Calculations on CuCo(SO4)2 (space group P21/c, monoclinic) with r2SCAN+U yield a distance to the convex hull of 0.0 meV/atom and a mass density of 3.79 g cm⁻³.
With r²SCAN, we obtain for PmBN2 (space group R-3c) (remark: 4f levels left out) a distance to the convex hull of 0.0 meV/atom and a mass density of 6.34 g cm⁻³.
Calculations on GdSBr (space group P21/c, monoclinic) with r2SCAN+rVV10 yield a distance to the convex hull of 0.0 meV/atom, an E_coh per atom of 5.23 eV/atom and a mass density of 5.68 g cm⁻³. In experiments on it, the density is 5.62 g/cm³ (monoclinic, X-ray density).
With r2SCAN+rVV10, we obtain for Tl2TiBr2Cl4 (space group C2/m, monoclinic) a distance to the convex hull of 2 meV/atom, an E_coh per atom of 3.50 eV/atom, a mass density of 5.20 g cm⁻³ and a ΔHf (incl. SOC) of -1.477 eV/atom.
With r²SCAN, we obtain for Sillén-type BaBiO2Br (space group Cmcm) a distance to the convex hull of 0.0 meV/atom, an E_coh per atom of 4.41 eV/atom, a mass density of 6.52 g cm⁻³ and a ΔHf (incl. SOC) of -2.065 eV/atom.
With r2SCAN+rVV10, we obtain for C17H21BrO (space group P21, monoclinic) a distance to the convex hull of 135 meV/atom, an E_coh per atom of 4.72 eV/atom and a mass density of 1.49 g cm⁻³.
With r²SCAN, we obtain for K9Y3Si12O32F2 (space group P-1) a distance to the convex hull of 0.0 meV/atom, an E_coh per atom of 5.95 eV/atom and a mass density of 2.86 g cm⁻³.
With r²SCAN, we obtain for LaRhSbO6 (space group P312) a distance to the convex hull of 41 meV/atom, an E_coh per atom of 5.22 eV/atom, a mass density of 6.14 g cm⁻³ and a ΔHf (incl. SOC) of -1.995 eV/atom.
With r2SCAN+rVV10, we obtain for Ca3Bi2 (space group P-3m1, trigonal) a distance to the convex hull of 27 meV/atom, an E_coh per atom of 3.38 eV/atom, a mass density of 5.11 g cm⁻³ and a ΔHf (incl. SOC) of -1.005 eV/atom. In experiments on Ca3Bi2 (P-3m1), the formation enthalpy is -448 kJ/mol (La2O3 type (D5_2), 298 K).
Calculations on CsCmNb2O7 (space group Pmc21) with r²SCAN yield a distance to the convex hull of 14 meV/atom, an E_coh per atom of 6.42 eV/atom, a mass density of 6.70 g cm⁻³, a total magnetic moment of 0.00 μB per formula unit and a ΔHf (incl. SOC) of -3.034 eV/atom.
Calculations on CuPaSn2S5 (space group Cmc21, orthorhombic) with r2SCAN+rVV10 yield a distance to the convex hull of 29 meV/atom, an E_coh per atom of 4.66 eV/atom, a mass density of 5.45 g cm⁻³ and a ΔHf (incl. SOC) of -0.962 eV/atom.
With r²SCAN, we obtain for Al2CrS4 (space group P-1, triclinic) a distance to the convex hull of 45 meV/atom, an E_coh per atom of 4.32 eV/atom and a mass density of 3.13 g cm⁻³. When Al2CrS4 (spinel, Fd-3m) is measured, the density is 3.18 g/cm³ (X-ray density).
With r²SCAN, we obtain for ZrTiC (space group Pmmn) a distance to the convex hull of 58 meV/atom, an E_coh per atom of 6.69 eV/atom and a mass density of 5.46 g cm⁻³.
With r2SCAN+U, we obtain for SrCdCoF6 (space group P-31c, trigonal) a distance to the convex hull of 54 meV/atom and a mass density of 4.46 g cm⁻³.
Calculations on CdAlSbTe (space group R3m) with r2SCAN+rVV10 yield a distance to the convex hull of 15 meV/atom, an E_coh per atom of 2.96 eV/atom, a mass density of 5.11 g cm⁻³ and a ΔHf (incl. SOC) of -0.358 eV/atom.
Calculations on Cs3PtH5 (space group P4/mbm) with r²SCAN yield a distance to the convex hull of 3 meV/atom, an E_coh per atom of 2.59 eV/atom, a mass density of 4.80 g cm⁻³ and a ΔHf (incl. SOC) of -0.429 eV/atom.